{"formula": "Cr3WTi2C6", "sg": "C2/m", "case": "-4.5% uniaxial strain along [010], other dimensions held", "xc": "PBEsol+DMFT", "electronic specific-heat coefficient γ [mJ/(mol K²)]": 32.38}